{"compound": "trigonal Cd₆S₂Se₃Te", "space_group": "P31m", "system": "(10-10) slab, 12.9 Å thick film", "method": "LDA", "valence band maximum below the vacuum level [eV]": 6.0}
{"compound": "tetragonal Y₄CNO₂", "space_group": "I4/mmm", "system": "cell parameters taken from Sc₄CNO₂", "method": "PBEsol", "mean density of states in a window of roughly ±0.2 eV centred on EF [states/eV per atom]": 0.189}
{"compound": "CuVO3F", "space_group": "P-1", "method": "r2SCAN", "VB1–VB2 splitting in the spin channel of the VBM [eV]": 0.03}
{"compound": "CdS", "space_group": "P63mc", "system": "interstitial H, in the growth that favours it most", "method": "r2SCAN+rVV10 with HSE06 band edges", "energy of formation for net charge +1 with the electron chemical potential at the VBM [eV]": 0.19, "energy of formation for net charge -1 with the electron chemical potential at the VBM [eV]": 4.08}
{"compound": "orthorhombic LaRh", "space_group": "Pnma", "method": "r2SCAN", "unscreened Drude plasma frequency ħω_p [eV]": 2.66, "lowest principal unscreened plasma frequency [eV]": 2.16, "lowest plasmon energy [eV]": 10.54, "Q_LSP (−ε′/ε″) at 633 nm": 0.01, "fraction of incident sunlight absorbed by an opaque specimen [%]": 42, "visible light transmittance of a 10 nm film [%]": 18}
{"compound": "tetragonal CsKTl₂Pb₂", "space_group": "P4mm", "method": "HISS", "remark": "without LO-TO splitting", "maximum zone-center phonon frequency (no LO-TO splitting) [cm-1]": 100}
{"compound": "orthorhombic Ta₃CoB₇", "space_group": "Cmcm", "method": "r2SCAN", "ΔHf [eV/atom]": -0.6}
{"compound": "hexagonal Sc₄GeN₃", "space_group": "P6₃/mmc", "method": "r2SCAN", "Im ε_inter at ħω = 0.5 eV": 29, "Im ε_inter at ħω = 0.75 eV": 27, "Im ε_inter at ħω = 1 eV": 25, "Im ε_inter at ħω = 1.25 eV": 25, "Im ε_inter at ħω = 1.5 eV": 18, "Im ε_inter at ħω = 2 eV": 7.0}
{"compound": "Hf3AuN", "space_group": "Pm-3m", "system": "-2% biaxial strain in the (110) plane", "method": "PBEsol", "mean density of states in a window of roughly ±0.2 eV centred on EF [states/eV per atom]": 0.557, "strain-induced change in total energy [meV per atom]": 13.85, "average in-plane stress (tensile positive) [GPa]": -6.940}
{"compound": "Cs2GaH4F", "space_group": "P4/mmm", "method": "mTASK", "hole eff. mass (directional harmonic avg.) [mₑ]": 1.496}
{"compound": "cubic Mg₂FeH₆", "space_group": "Fm-3m", "method": "r2SCAN", "high-frequency dielectric constant": 4.81, "ionic dielectric constant": 11.4, "real part of the refractive index": 2.19, "birefringence": 0.000, "normal-incidence reflectivity from ε∞": 0.139, "electronic polarizability αe [Å³ per formula unit]": 8.58}
{"compound": "orthorhombic CoAlBO₄", "space_group": "Pnma", "method": "r2SCAN+U", "ΔHf [eV/atom]": -2.6}
{"compound": "monoclinic Sc₃Se₄", "space_group": "C2/m", "system": "(0 0 1) slab, Se termination above Sc", "method": "r2SCAN", "workfunction [eV]": 4.2}
{"compound": "tetragonal Pd₂Ni₂AsP", "space_group": "P4mm", "method": "PBEsol", "mean density of states in a window of roughly ±0.4 eV centred on EF [states/eV per atom]": 0.630, "VRH shear modulus G [GPa]": 15.84, "aggregate Young's modulus Y (VRH) [GPa]": 46.15, "elastic stiffness c11 [GPa]": 195.4, "elastic stiffness c12 [GPa]": 165.3, "elastic stiffness c13 [GPa]": 158.9}
{"compound": "a-Ta₆₂Ni₇Si₂₃B₈ (at.%)", "method": "r2SCAN", "remark": "a learned potential made the glass; not converged", "thermopower S at T = 300 K [uV/K]": -0.3}
{"compound": "rhombohedral Al₂Te₃", "space_group": "R3", "method": "r2SCAN+rVV10", "formation energy relative to the convex hull [meV per atom]": 60, "cohesive energy (E_coh) [eV/atom]": 3.47, "density ρ [g cm⁻³]": 4.59, "formation enthalpy with spin-orbit coupling [eV/atom]": -0.456, "experimental value": "Al2Te3 (phase not stated): cohesive energy = 3.36 eV per atom (heats of formation), density = 4.5 g/cm³ (300 K), formation enthalpy = -78 kcal/mol (298 K, combustion microbomb calorimetry)"}